1. intermetallic La$_2$AgAu$_4$Ga$_3$ in P$\bar{4}$m2, tetragonal: DFT (r2SCAN) nearest-neighbour Au–Ga distance 2.49 Å, nearest-neighbour Ag–Au distance 2.68 Å, nearest-neighbour La–Au distance 3.39 Å
2. ErFe6Sn6 in Cmcm: DFT (r2SCAN) distance between nearest iron atoms 2.69 Å, nearest-neighbour Fe–Sn distance 2.69 Å, nearest-neighbour Er–Sn distance 3.00 Å